DFT results

[HSE06, as a correction to r2SCAN+rVV10] Hg₄BeSe₅(210) surface (I4̄, tetragonal): surface ionisation energy by HSE06 = 5.86 eV, surface electron affinity by HSE06 = 5.25 eV